Simulation summary

Q: What does HSE06 give for orthorhombic lanthanum gallate?
A: The magnetic moment per formula unit is 0.00 μB.

Task: estimate the r2SCAN+rVV10 result for InTe2 in C2/m.
Answer: magnetic moment per formula unit 0.00 μB

Task: estimate the r²SCAN result for Heusler ZnCo2Ge (remark: other calculations of this phase find no net moment).
Answer: magnetic moment per formula unit 0.89 μB

Q: What does r²SCAN give for LaPt2GeSi in P4/nmm, No. 129?
A: The magnetic moment per formula unit is 0.00 μB.